DFT results

Compound; Space group; Method; Result
orthorhombic intermetallic Ca2NiRh2; Immm, no. 71; r2SCAN meta-GGA; "magnitude of the Ni quadrupole coupling constant 14.6 MHz; highest pure quadrupole resonance frequency of nickel 7.79 MHz; principal component of the electric field gradient at the rhodium site 3.31 ×10²¹ V/m²; EFG asymmetry (Rh) 0.33"
triclinic C22H28N2NiO10; P-1, no. 2; r²SCAN+rVV10; "magnitude of the Ni quadrupole coupling constant 11.3 MHz; highest pure quadrupole resonance frequency of nickel 5.69 MHz"